First-principles data

rhombohedral Cr2NiO6Ti (space group R3) by r2SCAN+U → computed aV (lowest direct gap) 0.44 eV, log-log slope of magnetic moment versus volume 0.26, inverse volume compressibility 221 GPa
orthorhombic ordered GeSe0.75S0.25 (space group Pmn21) by r²SCAN → computed aV (lowest direct gap) 5.04 eV, inverse volume compressibility 27.4 GPa
ScVO3 (space group Pnma) by r2SCAN+U → computed aV (lowest direct gap) 1.73 eV, log-log slope of magnetic moment versus volume 0.23, inverse volume compressibility 195 GPa
orthorhombic AsCaSbSrZn (space group Cmc21) by r2SCAN+rVV10 → computed aV (lowest direct gap) -1.46 eV, inverse volume compressibility 45.4 GPa
monoclinic BaO8S2Te (space group C2/m) by r²SCAN → computed aV (lowest direct gap) 1.77 eV, inverse volume compressibility 42.6 GPa
triclinic CrO24P6W3 (space group P1) by r2SCAN+U → computed aV (lowest direct gap) 0.04 eV, log-log slope of magnetic moment versus volume 0.05, inverse volume compressibility 60.2 GPa
tetragonal Ga2S2Te (space group I41md) by r2SCAN+rVV10 → computed aV (lowest direct gap) 0.62 eV, inverse volume compressibility 32.6 GPa
monoclinic C10H19Br2N3 (space group P21) by r2SCAN+rVV10 → computed aV (lowest direct gap) -0.68 eV, inverse volume compressibility 12.2 GPa
orthorhombic F4MgPd (space group Cmmm) by r²SCAN → computed aV (lowest direct gap) -1.90 eV, log-log slope of magnetic moment versus volume 0.02, inverse volume compressibility 95.5 GPa
rhombohedral Al3B4LaO12 (space group R32) by r²SCAN → computed aV (lowest direct gap) -5.75 eV, inverse volume compressibility 186 GPa